DFT results

Crystal & Case & Method & Remark & Change in electron barrier height upon doping [eV] \\
\hline
Al(001)/Si(001) contact with an interfacial H interstitial & 0.42 x 10^14 cm^-2 & DFT (r2SCAN) & an idealized interface; this method failed its lab check & 0.00 \\
yttrium substitution for nickel at the type B interface between NiSi2(111) and Si(111) & 1.95 x 10^14 cm^-2 & DFT (r2SCAN) & another sort of site lies lower; the Fermi level reaches a band edge; a lone dopant may differ; an idealized interface; this method failed its lab check & -0.67 \\
germanium replacing silicon at the interface between Ti5Si3(10-11) and Si(001) & 1.69 x 10^14 cm^-2 & DFT (r2SCAN) & an idealized interface; this method failed its lab check & -0.01 \\
substitutional Al on the Si site at the Ti(0001)/4H-SiC(0001) interface & 3.05 x 10^14 cm^-2 & DFT (r2SCAN) & a lone dopant may differ; an idealized interface; this method failed its lab check on Si and Ge & 1.24 \\